When AsAl3B4N8 in Pmm2 is calculated with PBE+D3(BJ), the unit cell volume (Z = 1) is 171.5 Å³.

We ran PBEsol on RbBrI6 in R-3m and found that its cell volume (hexagonal axes) is 1101 Å³, its number of formula units Z is 3 and its volume per atom is 45.89 Å³.

When Be2PO2F5 in C2 is calculated with PBE, the unit cell volume (40 atoms) is 1031 Å³ and the volume per atom is 25.78 Å³.

When Cs3Pm2SmTe6 (cesium promethium samarium telluride) in C2/m is calculated with r²SCAN+rVV10, the cell volume is 970.1 Å³ and the number of atoms in the cell is 24.

When Ga2B3N5 in Cm is calculated with HSE06, the unit cell volume (Z = 2) is 155.4 Å³.

When RbCaCuCl4 (rubidium calcium copper chloride) in P2_1/m is calculated with r²SCAN+rVV10, the unit cell volume (Z = 2) is 354.1 Å³.

When Fe4Ga2O9 in P-3c1 is calculated with r2SCAN, the volume of the unit cell is 297.3 Å³, the number of atoms in the cell is 30 and the volume per atom is 9.910 Å³.

We ran PBE on rock-salt HfC in Fm-3m and found that its cell volume V (Z = 4) is 100.3 Å³ and its volume per atom is 12.54 Å³.